With r2SCAN+rVV10, we obtain for Ba6PSe2Br3 (space group C2/m) an EFG Vzz (P) of 0.83 ×10²¹ V/m², a ηQ(P) of 0.06, an EFG Vzz (Se) of 2.09 ×10²¹ V/m² and a ηQ(Se) of 0.03. With r2SCAN, we obtain for Mn3GeC (space group Pm-3m) a crystal density of 6.47 g/cm3, a decomposition energy (negative if stable) of 52 meV/atom, an energy of cohesion of 4.33 eV atom⁻¹ and a N(EF) of 0.66 per eV per atom. With HSE06, we obtain for InAl2N3 (space group Cmc21) a calculated energy band gap of 3.54 eV. Calculations on Ga2Ag4Mg3 (space group C2/m) with r2SCAN yield a wavelength at the reflectance minimum of 640 nm and a reflectance R(λ_dip) of 71 %. With r2SCAN, we obtain for AgTiB (space group R-3m) an average QTAIM atomic volume of Ti of 10.4 Å³, an average QTAIM atomic volume of Ag of 20.1 Å³ and an average QTAIM atomic volume of B of 8.9 Å³. Calculations on antisite Mo on the Se sublattice (Mo(Se)) in 2H-molybdenum diselenide with r2SCAN+rVV10 with HSE06 band edges (remark: The perfect crystal gains by a distortion that a defect or a carrier set off in another calculation, so it is probably unstable at 0 K, and these numbers are for the undistorted form) yield a no. of unpaired electrons for defect charge +1 of 1, a no. of unpaired electrons for defect charge 0 of 2 and a no. of unpaired electrons for defect charge -1 of 3. Calculations on the Ta0.6Hf0.4O2.3–4H-SiC interface with r2SCAN with hybrid band edges (remark: a learned potential made the glass) yield a valence-edge offset (hole barrier) of 2.147 eV. With r2SCAN, we obtain for Mg4Pt3Au (space group R-3m) a DOS at the Fermi level of 0.32 per eV per atom.